DFT results

monoclinic C8H12Cl4N4Sn [No. 14] | r2SCAN+rVV10 | 5s-projected electron count per Sn site in the occupied bands: 1.1 | Sn 5s-band center vs. VBM (occupied states): -6.87 eV | 5p-projected electron count per Sn site in the occupied bands: 1.3 | Sn 5p-band center vs. VBM (occupied states): -3.19 eV | 2p-projected electron count per C site in the occupied bands: 2.8 | C 2p-band center vs. VBM (occupied states): -4.75 eV
C8H8Cu3Na2O16 [P-1] | r2SCAN+U+rVV10 | 3d-projected electron count per Cu site in the occupied bands: 9.2 | Cu 3d-band center vs. VBM (occupied states): -3.58 eV | 1s-projected electron count per H site in the occupied bands: 0.8 | H 1s-band center vs. VBM (occupied states): -6.09 eV | 2p-projected electron count per C site in the occupied bands: 2.0 | C 2p-band center vs. VBM (occupied states): -6.50 eV
rhombohedral Ga4ZnP4S [No. 160], +0.5% (11-20) biaxial strain | DFT (r2SCAN) | mean atomic volume: 20.3 Å3/atom
rhombohedral Sc4Se3S [No. 166] | DFT (r2SCAN) | bulk modulus K: 91 GPa
monoclinic aluminum bromide (AlBr3) [No. 14] | r2SCAN+rVV10 | calculated band gap: 4.58 eV
monoclinic MgSO4·4H2O [No. 14] | r2SCAN+rVV10 | me*: 0.52 m0
Er2SiO5 [P21/c] | r2SCAN shifted to the HSE06 gap (remark: 4f levels left out) | optical absorption edge at 1 μm⁻¹ (direct transitions only): 6.88 eV | calculated absorption threshold measured from the band-gap energy: 0.36 eV | optical absorption edge at 10 μm⁻¹ (direct transitions only): 7.49 eV | direct absorption coefficient at 589 nm: 0.00 per μm | ideal solar cell efficiency for a 0.5 μm thick absorber with direct absorption only: 0.0 %
tetragonal Sc4GeS3 [No. 139] | DFT (r2SCAN) | scandium 3d density of states at the Fermi energy per eV per scandium atom: 0.62 | germanium 4s density of states at the Fermi energy per eV per germanium atom: 0.003 | germanium 4p density of states at the Fermi energy per eV per germanium atom: 0.13 | sulfur 3p density of states at the Fermi energy per eV per sulfur atom: 0.053
monoclinic rubidium metaphosphate (RbPO3) [No. 14] | DFT (r2SCAN) | B/G ratio: 1.97 | longitudinal sound velocity vL: 3.85 km s⁻¹ | shear wave velocity: 2.12 km s⁻¹ | mean sound speed: 2.36 km s⁻¹ | Debye temp.: 276 K | κph,min: 0.69 W m-1 K-1
rhombohedral Al4InP4Sb [No. 160] | SCAN | directionally averaged hole effective mass (harmonic mean): 0.280 m0
rhombohedral MgSnB2O6 [No. 148] | DFT (r2SCAN) | main component Vzz of the EFG tensor at B: 2.81 ×10²¹ V/m² | boron electric field gradient (EFG) asymmetry parameter: 0.00 | B NQCC (absolute value): 2.76 MHz | max. NQR freq. (B): 1.38 MHz | main component Vzz of the EFG tensor at O: -8.17 ×10²¹ V/m² | oxygen electric field gradient (EFG) asymmetry parameter: 0.76
triclinic V4MgCu3O14 [No. 1] | r2SCAN+U with the gap of HSE06, with independent particles | film k at 365 nm: 0.00 | n (film, λ = 365 nm): 2.30
tetragonal Zn4CaSe5 [No. 119] | hybrid DFT (HSE06) | ΔHf: -1.05 eV/atom
tetragonal Ga3Pt4La2Sb [No. 115], antimony-121 Mössbauer spectra | DFT (r2SCAN) | δIS (Sb, rel. to InSb): 1.64 mm/s | Mössbauer quadrupole coupling of antimony: 4.85 mm/s | main component Vzz of the EFG tensor at Sb: -11.1 ×10²¹ V/m² | antimony electric field gradient (EFG) asymmetry parameter: 0.00
CaTaAs2 [R-3m] | DFT (r2SCAN) | (ρλ)_max (worst transport axis): 83.6 ×10⁻¹⁶ Ω m²
PbFCl-type BaHBr(001) contacted by hexagonal Ru(0001) | r2SCAN+rVV10 with HSE06 band edges (remark: this method failed a lab check: a barrier's change between two metals on one substrate) | φBn: 1.86 eV | φBp: 2.22 eV
trigonal Os2RbCs3O8 [No. 164] | DFT (r2SCAN) | Curie–Weiss temperature: -17 K
tetragonal strontium stannate [No. 140], hole carriers | r2SCAN + SOC | thermopower S with 1e+18 carriers/cm³ at 600 K: 806 uV/K | thermopower S with 1e+19 carriers/cm³ at 600 K: 608 uV/K | thermopower S with 1e+20 carriers/cm³ at 600 K: 409 uV/K | thermopower S with 1e+21 carriers/cm³ at 600 K: 212 uV/K
tetragonal Ga3Pt4ScBa2 [No. 115] | DFT (r2SCAN) | ε1 at 633 nm: -4.2 | imaginary permittivity ε″ at 633 nm: 11
rhombohedral PbAl2MgO6 [No. 146] | MACE-MPA-0 (machine-learned potential) | stiffness matrix element C44: 73.25 GPa | VRH Poisson's ratio: 0.280 | longitudinal wave velocity of the polycrystalline aggregate: 6.721 km s⁻¹ | polycrystalline transverse sound velocity: 3.714 km s⁻¹ | Debye temperature (elastic): 563.6 K
orthorhombic Al5Mn6Ti [No. 71] | r2SCAN+DMFT at 600 K with a fixed double counting, paramagnetic | energy gap from paramagnetic DMFT: 0.0 eV | largest single-axis instantaneous local moment from dynamical mean-field theory: 2.72 μ_B | largest long-time local moment (z component, paramagnetic DMFT): 2.17 μ_B
tetragonal CGe2Pb5 [No. 121] | DFT (r2SCAN) | ΔHf: 0.55 eV/atom
triclinic Sc4La4AsSe10Br [No. 1] | DFT (r2SCAN) | mean atomic volume: 26.2 Å3/atom
monoclinic Ga4FeMgO8 [No. 8] | r2SCAN+U | pressure derivative of the band gap: 25.1 meV/GPa | calculated dE_g/d ln V: -4.73 eV | calculated dE_g^dir/d ln V: -5.00 eV | normalized volume derivative of the magnetic moment, (V/M)(dM/dV): 0.01 | bulk modulus (K): 188 GPa
rhombohedral Al5Ga3P7As [No. 160], +1.5% (0001) biaxial strain | DFT (r2SCAN) | me*: 0.37 m0
trigonal W3CsBr3Cl4 [No. 163], temp. 300 K | r2SCAN+U+rVV10 | lattice heat conductivity: 0.29 W m-1 K-1 | isotopically pure lattice thermal conductivity: 0.30 W m-1 K-1 | κ_lat (grain size 100 nm): 0.27 W m-1 K-1 | thermal diffusivity of the lattice: 0.22 mm²/s | isochoric volumetric heat capacity: 1.33 MJ/(m³ K) | heat-capacity-weighted anharmonic linewidth-to-frequency ratio in percent: 3.9
Sr3Ni2In3 [C2/m] | DFT (r2SCAN) | stiffness matrix element C11: 66.3 GPa | stiffness matrix element C12: 42.0 GPa | stiffness matrix element C13: 10.0 GPa | stiffness matrix element C22: 67.4 GPa | stiffness matrix element C23: 27.4 GPa | stiffness matrix element C33: 67.2 GPa
SrMn2Cl6 [P-31m] | r2SCAN+U+rVV10 | convex hull distance ΔE_hull: 18 meV atom⁻¹ | D_calc: 2.97 g cm⁻³
orthorhombic HfZrO4 [No. 47] | DFT (r2SCAN) | ΔHf: -3.81 eV/atom
Sc3NiAl5 [P-62m] | DFT (r2SCAN) | DOS at EF: 0.30 per eV per atom
monoclinic RuFeNa2O6 [No. 14] | hybrid DFT (HSE06) | size of the largest magnetic moment inside any iron atomic sphere: 3.97 μ_B | size of the largest magnetic moment inside any ruthenium atomic sphere: 0.54 μ_B | size of the largest magnetic moment inside any oxygen atomic sphere: 0.12 μ_B
tetragonal GaNi2Pd [No. 123] | HSEsol | wavenumber of the lowest-lying optical phonon at the Brillouin zone centre (negative if imaginary): 118.9 cm^-1